First-principles data

HSE06 predicts that rhombohedral GaGe2Si4As [R3m, No. 160] (temperature: 300) has a lattice thermal conductivity (LTC) along the highest-LTC direction, HSE06-BTE, 300 K of 60.58 W/m-K, a HSE06-BTE average κ_lat at room temperature with no isotope scattering of 60.46 W/m-K, a relative contribution of four-phonon processes to the scattering of heat-carrying modes at room temperature, from the Boltzmann transport equation with HSE06 of 9.2 %, a phonon mean-free-path at a normalised accumulated thermal conductivity of 0.5 at room temperature (Peierls–Boltzmann equation, HSE06) of 257.2 nm, a κph(300 K) along a from HSE06 Boltzmann transport calculations of 60.58 W/m-K and a lattice thermal conductivity along the b axis at room temperature from the Boltzmann transport equation with HSE06 of 60.58 W/m-K.
HSE06 gives CaSi2B2O8 [P-3] (temperature: 300) a lattice thermal conductivity (LTC) along the highest-LTC direction, HSE06-BTE, 300 K of 15.75 W/m-K, a HSE06-BTE average κ_lat at room temperature with no isotope scattering of 13.36 W/m-K, a relative contribution of four-phonon processes to the scattering of heat-carrying modes at room temperature, from the Boltzmann transport equation with HSE06 of 6.1 %, a phonon mean-free-path at a normalised accumulated thermal conductivity of 0.5 at room temperature (Peierls–Boltzmann equation, HSE06) of 29.4 nm, a κph(300 K) along a from HSE06 Boltzmann transport calculations of 15.75 W/m-K and a lattice thermal conductivity along the b axis at room temperature from the Boltzmann transport equation with HSE06 of 15.75 W/m-K.